Simulation summary

crystal, symmetry, case, method, remark, result
cubic HfO2(110)/cubic CdS(110) interface, -, -, r²SCAN+rVV10, -, work of separation 0.75 J/m²; minimum atom–atom distance between film and substrate 2.18 Å; interface dipole potential -1.16 eV
ThCo2Ni3 intermetallic, Cmmm, -, PBEsol+DMFT at 600 K with a fixed double counting, -, "magnetic-ion character at the poorer band edge in DMFT, set to 0 if gapless or if a wide band determines the gap 0.00 %; DMFT average long-lived local moment per Co atom 0.64 μB"
K2Fe(CO3)(PO4), P21/m, -, r²SCAN+U shifted to the HSE06 gap, -, static refractive index n(0) 1.63; optical dielectric constant 2.65; refractive index n (λ = 589 nm) 1.66; birefringence in the long-wavelength limit 0.105; optical anisotropy Δn (589 nm) 0.118; Abbe no. 24
Mg2CoBr6 (magnesium cobalt bromide), P-31m, "two-dimensional structure, 1 monolayer", PBEsol+DMFT, -, maximum dynamically screened moment of a d shell in the paramagnetic state 2.925 μB; largest instantaneous d-electron local moment 2.939 μB
CaCo2ZnGe2, P-3m1, -, r2SCAN meta-GGA, -, D(EF) 0.36 per eV per atom
HfZr5Ru6, Immm, -, r2SCAN meta-GGA, -, Fermi-level density of states g(EF) in the presence of SOC 0.22 per eV per atom; binding energy per atom relative to free atoms (SOC included) 6.63 eV atom⁻¹
InAlTe3, Cc, -, r²SCAN+rVV10, -, shear modulus of elasticity 16 GPa; Young's modulus E 39 GPa
VFe4Pt5 intermetallic, P4/mmm, "(110) slab, film 7.6 angstroms in thickness", optB88-vdW, doubtful, total magnetic moment per atom 1.4 Bohr magnetons per atom
ScTiSbO6, P-31c, -, r²SCAN shifted to the HSE06 gap, -, static refractive index n(0) 2.08; optical dielectric constant 4.35; refractive index n (λ = 589 nm) 2.14; birefringence in the long-wavelength limit 0.106; optical anisotropy Δn (589 nm) 0.113; Abbe no. 27
PbZn4S4Te, Imm2, -, HSE06 hybrid DFT, -, cell length a 3.961 Å; unit-cell parameter b 4.058 Å; lattice parameter c 29.91 Å; mass density 5.004 g/cc; mean distance to the closest neighbouring atom 2.437 Å
Sc11Nb3O24 (scandium niobium oxide), P1, hole carriers, r²SCAN+SOC, -, thermoelectric power at 900 K and a carrier density of 1e+18 cm⁻³ 815 μV/K; thermoelectric power at 900 K and a carrier density of 1e+19 cm⁻³ 617 μV/K; thermoelectric power at 900 K and a carrier density of 1e+20 cm⁻³ 418 μV/K; thermoelectric power at 900 K and a carrier density of 1e+21 cm⁻³ 222 μV/K
RbMg4As3 (rubidium magnesium arsenide), P4/mmm, -, HSE03, -, calculated VBM–CBM gap 1.5 eV
Bi2Sn2Te5 (bismuth tin telluride), P-3m1, -, r²SCAN+rVV10, -, incompressibility 34 GPa
Na3PuS4 (sodium plutonium sulfide), P2/c, -, r2SCAN meta-GGA, -, E_hull 72 meV atom⁻¹; cohesive energy 3.74 eV atom⁻¹; mass density 4.04 g/cc; formation energy with SOC -1.481 eV atom⁻¹
Na2Co(SeO4)2·2H2O, P-1, -, r²SCAN+U, -, shortest H–O distance 0.98 Å; shortest Se–O distance 1.63 Å; shortest Co–O distance 2.04 Å; shortest Na–O distance 2.36 Å
CsTlCu2Br3Cl, P1, -, GGA-PBEsol, -, mean atomic volume 33 Å^3/atom